## TiNi2Pt8 in C2/m
r2SCAN results
volume of the conventional unit cell (Z = 2): 319.4 Å³

## NdS$_6$Ta$_3$ in P6$_3$22
PBE results
volume of the conventional unit cell (Z = 2): 420.2 Å³

## Al$_4$LuNb$_2$ in I4/mmm
PBEsol results
volume of the conventional unit cell: 249.9 Å³
number of atoms in the cell: 14

## Al$_3$MgZr$_2$ in R-3m
r2SCAN results
volume of the unit cell (hexagonal axes, Z = 3): 333.4 Å³

## WSnS4 in P3m1
optB88-vdW results
unit-cell volume: 126.6 Å³
number of formula units Z: 1

## CdMgS$_2$ in P3m1
PBEsol results
cell volume: 94.69 Å³
number of formula units Z: 1

## Br$_6$InSc in Fm-3m
MS2 results
volume of the conventional unit cell: 1200 Å³
number of atoms in the cell: 32

## Ge2Si in I41/amd
GFN1-xTB (tight binding) results
unit-cell volume: 282.9 Å³
number of formula units Z: 4
volume per atom: 23.58 Å³

## Ruddlesden-Popper Ba$_2$O$_4$Zr in I4/mmm
PBEsol results
unit-cell volume: 232.0 Å³
number of atoms in the cell: 14
volume per atom: 16.57 Å³

## Be$_4$MgS$_5$ in Cmc2$_1$
r2SCAN results
unit cell volume: 634.4 Å³
number of formula units Z: 4

## MgZn3I8 in P-3m1
LDA results
volume of the unit cell (12 atoms): 350.3 Å³

## Na$_2$NpO$_6$Rb$_3$ in C2/m
r2SCAN results
unit cell volume (Z = 2): 403.4 Å³

## AlAsGa$_2$Te$_3$ in Pc
r2SCAN+rVV10 results
cell volume: 396.5 Å³
number of formula units Z: 2

## BaFeH$_8$Mg$_2$ in P-3m1
LDA results
volume of the unit cell: 116.7 Å³
number of atoms in the cell: 12

## Cu$_2$Ni$_3$Pt in C2/m
r2SCAN results
unit cell volume (12 atoms): 141.0 Å³
volume per atom: 11.75 Å³

## Sn in Pm-3m
PBE results
unit-cell volume: 29.53 Å³
number of atoms in the cell: 1

## Mn$_2$Sn$_2$Sr in I4/mmm
r2SCAN results
cell volume: 250.4 Å³
number of atoms in the cell: 10

## Co$_2$Ta$_3$V in Fmm2
HSEsol results
cell volume: 341.0 Å³
number of atoms in the cell: 24

## N$_2$NbZr in P-6m2
PET-MAD-S 1.6 (machine-learned potential) results
volume of the conventional unit cell: 45.23 Å³
number of formula units Z: 1

## Mg$_2$Se$_3$Sn in Immm
MACE-MPA-0+D3(BJ) (machine-learned potential) results
cell volume (Z = 2): 270.4 Å³
volume per atom: 22.53 Å³

## CoGeO$_2$ in Cm
r2SCAN+rVV10 results
remark: not the ground state
volume of the conventional unit cell: 173.1 Å³
number of formula units Z: 4

## Mo$_3$Nb$_3$Pt$_2$ in R32
r2SCAN results
unit-cell volume (hexagonal axes): 393.0 Å³
number of formula units Z: 3

## BaO in P6$_3$/mmc
r2SCAN results
volume of the conventional unit cell (8 atoms): 167.5 Å³

## Al$_2$LaSn$_2$ in Fmmm
HSE12s+SOC results
unit cell volume (Z = 4): 503.2 Å³
volume per atom: 25.16 Å³